We ran r2SCAN meta-GGA on orthorhombic ordered Mg0.5Cd0.5Te0.25Se0.75 in Fmm2 and found that its energy per atom referenced to the C2 atomic arrangement is 0.770 meV per atom.